Simulation summary

Calculations on InReO4 (I41/a) with r2SCAN yield a ρ_calc of 5.77 g/cm3, an E_hull (compound itself excluded from the hull) of 193 meV per atom and a cohesive energy E_c of 5.13 eV per atom. Calculations on La2Co2Si3Ge3 (Pmm2) (1 + 1 superlattice) with r2SCAN yield a ρ_calc of 6.569 g/cm3, a mean distance to the closest neighbouring atom of 2.460 Å, a lattice constant a of 4.257 Å, a b-axis length of 4.258 Å, a cell length c of 9.734 Å and an average distance between each Si atom and its closest neighbour of 2.298 Å. Calculations on the gallium germanide GaGe (#36) with r2SCAN yield a ρ_calc of 5.551 g/cm3, a mean distance to the closest neighbouring atom of 2.457 Å, a lattice constant a of 3.029 Å, a b-axis length of 7.840 Å, a cell length c of 7.173 Å and an average distance from the Ga site to its 4 nearest neighbors of 2.512 Å. Calculations on Co₆Ge₂P (#189) with r2SCAN yield a ρ_calc of 8.53 g/cm3.